Computed values

ZnAl4S7 (Pmn21), interstitial Al by the study of a defect in DD-RSH-CAM (on r2SCAN+rVV10's structures) -> defect's donor level by DD-RSH-CAM, below the conduction-band bottom 1.94 eV, defect's acceptor level by DD-RSH-CAM, above the valence-band top 3.25 eV, defect's deepest level by DD-RSH-CAM, from the nearer band edge 1.94 eV
SnTiBa$_2$O$_6$ (Fm$\bar{3}$m, No. 225), K substituting for Ba (KBa) by the study of a defect in DD-RSH-CAM (with r2SCAN's lattice and size correction) -> defect's donor level by DD-RSH-CAM, below the conduction-band bottom 4.53 eV, defect's acceptor level by DD-RSH-CAM, above the valence-band top 1.19 eV, defect's deepest level by DD-RSH-CAM, from the nearer band edge 1.19 eV
Sr3PtTi2O9 (P-3c1), Na on Sr's site by the study of a defect in DD-RSH-CAM (with r2SCAN's lattice and size correction) -> defect's donor level by DD-RSH-CAM, below the conduction-band bottom 3.77 eV, defect's acceptor level by DD-RSH-CAM, above the valence-band top 0.77 eV, defect's deepest level by DD-RSH-CAM, from the nearer band edge 0.77 eV